Simulation summary

compound  symmetry  system  theory  remark  result
CuHgSeBr  Pmma  V_Se defect  HSE06  further charges may be stable  (2-/0) thermodynamic transition level above the valence band edge 1.77 eV; (2-/0) thermodynamic transition level below the conduction band edge 0.05 eV
ordered Hg0.5Cd0.5O  C2/m  In_Cd defect  r2SCAN with HSE06 band edges  The perfect crystal gains by a distortion that a defect or a carrier set off in another calculation, so it is probably unstable at 0 K, and these numbers are for the undistorted form  (0/+) thermodynamic transition level above the valence band edge 1.86 eV; (0/+) thermodynamic transition level below the conduction band edge 0.07 eV